| formula | symmetry | theory | volume of the unit cell (36 atoms) [Å³] |
|---|---|---|---|
| C$_{7}$H$_{7}$BrN$_{2}$S | No. 2 | r2SCAN+D3(BJ) | 418.5 |